DFT results

1. hexagonal Cs2K3NaP2 (P-6m2, #187): r2SCAN meta-GGA total magnetic moment per formula unit 0.00 μB
2. Sc4TaN5 (I4/m): r2SCAN meta-GGA total magnetic moment 0.00 μB/formula unit
3. triclinic Sr2CoOsO6 (P-1, #2): r²SCAN+U net magnetic moment 0.00 μB per formula unit
4. orthorhombic NiAgC4N4 (Cmcm, #63): rev-vdW-DF2+U (remark: other calculations of this phase find no net moment) magnetic moment 1.0 μB/formula unit
5. rhombohedral Y3RhAu (R3, #146): r2SCAN meta-GGA net magnetisation 0.00 μB per formula unit
6. trigonal PtAg2 (P-3m1, #164): r2SCAN meta-GGA net moment 0.00 μB/formula unit
7. trigonal MgSiTeO6 (P-31c, #163): r2SCAN meta-GGA net magnetic moment 0.00 μB/formula unit
8. cubic Ba2LuSbO6 (Fm-3m, #225): HSE06 hybrid DFT magnetic moment 0.00 μB per formula unit